Calculated properties

When SrAu2Bi3 [C2/m, no. 12] is calculated with r2SCAN+rVV10, the energy above hull is 75 meV/atom, the cohesive energy is 3.22 eV/atom, the states at Fermi level is 0.57 per eV per atom, the unenhanced Sommerfeld coefficient is 8.10 mJ/(mol K²), the density is 10.98 g/cm³ and the formation energy with spin-orbit coupling is -0.348 eV/atom.